{"formula": "Ag2GaInSe4", "sg": "I-4", "case": "magnesium on the indium site (Mg_In), in the growth that favours it most", "xc": "r2SCAN+rVV10 with HSE06 band edges", "formation energy ΔE_f with the Fermi level at the center of the bandgap [eV]": 0.39}
{"formula": "La2YScO6", "sg": "P21/c", "case": "at 600 K", "xc": "r²SCAN", "third-order anharmonic force in classically sampled thermal configurations as a percent of the harmonic force": 20, "percentage contribution of four-phonon processes to the scattering of heat-carrying phonons": 25, "100 × κ_C/(κ_P + κ_C)": 39}